{"compound": "+1.5%-strained Cu/Ni(111) surface at 100 Pa and 160 °C", "method": "VASP (RPBE)", "remark": "counted from water less hydrogen", "energy of O* [eV]": 1.04}
{"compound": "trigonal AlSiCN", "space_group": "P3m1", "method": "time-dependent LDA", "main EELS peak energy (TDDFT) [eV]": 21.7}
{"compound": "trigonal Bi2Ca4Te3Br2", "space_group": "P-3m1", "method": "r2SCAN+rVV10", "crystallographic density Dx [g/cm³]": 4.99, "energy relative to competing phases [meV/atom]": 33, "atomization energy per atom [eV per atom]": 3.85}
{"compound": "trigonal AlGaAs2", "space_group": "P3m1", "system": "at 4 gigapascals", "method": "r²SCAN", "volume [Å³/atom]": 21.8}
{"compound": "TiNbAlC", "space_group": "P-3m1", "method": "GGA-PBEsol", "volume [Å³/atom]": 14.0}
{"compound": "triclinic SnGeSi2O8", "space_group": "P1", "system": "+1.5% strain applied along the [001] axis", "method": "rigid-ion Morse (force field)", "remark": "doubtful", "uniaxial stress σ (positive in tension) [GPa]": 0.503}
{"compound": "cubic AlAgLi2", "space_group": "F-43m", "method": "PET-OMAD-S (machine-learned potential)", "remark": "without LO-TO splitting", "ω_max(Γ) [cm-1]": 398}
{"compound": "rhombohedral Zr2ZnN3", "space_group": "R3m", "method": "r2SCAN+rVV10", "volume [Å³/atom]": 12.2}